Calculated properties

Within r2SCAN, YAuSi2 [P21/m] is found to have a D_calc of 7.50 g/cm³.
V4O9 (vanadium oxide) [Pnma] was studied in r2SCAN+U, where its average net Bader charge per V atom equals 2.27 e and its average net Bader charge per O atom equals -1.01 e.
Within r2SCAN+SOC, GaSe2 [P-1] (remark: The undoped crystal's own electrons and holes change the coefficient by 10 μV/K or more up to 10¹⁸ per cm³ at 600 K and up to 10¹⁹ at 900 K, and the second set's often at heavier doping and lower temperature too. Those values, of which some even have their sign reversed, hang on the gap, and on giving electrons and holes the same relaxation time. r2SCAN usually makes a gap too narrow. HSE06 gives these bands a gap of 1.34 eV) is found to have a S_undoped(600 K) with DOS scattering of -614 μV K⁻¹ and a S_undoped(900 K) with DOS scattering of -410 μV K⁻¹.
Within PET-OMat-S (machine-learned potential), Ir2Co2NiAl5 intermetallic [C2/m] is found to have an enthalpy of formation of -0.73 eV/atom.
K2Tl2HgBr6 (potassium thallium mercury bromide) [C2/m] was studied in r2SCAN+rVV10, where its EFG tensor eigenvalue V_zz for K equals 0.70 ×10²¹ V/m², its asymmetry parameter of the electric field gradient at K equals 0.73, its magnitude of the K quadrupole coupling constant equals 1.02 MHz, its highest K NQR frequency equals 0.554 MHz, its EFG tensor eigenvalue V_zz for Tl equals 2.92 ×10²¹ V/m² and its asymmetry parameter of the electric field gradient at Tl equals 0.74.
Tl2Ag2SeS [P4mm] (1 + 1 superlattice) was studied in PBEsol (remark: doubtful: the gap is so narrow that the bands may be inverted), where its electron effective mass m* equals 0.13 mₑ.
B2 AuMg was studied in r2SCAN, where its free-carrier plasma energy without interband screening equals 9.00 eV, its energy of the lowest plasmon mode equals 7.65 eV, its Q_LSP (−ε′/ε″) at 633 nm equals 2.3, its solar-weighted absorptance of an optically thick sample equals 14 %, its luminous transmittance of a 10 nm thick film equals 23 % and its average interband dielectric loss factor ε″ over the 800–2500 nm band equals 20.
thallous oxide (Tl2O) [R-3m] was studied in r2SCAN+rVV10, where its m_e* in the ab plane equals 0.16 mₑ and its m_e* along c equals 0.26 mₑ.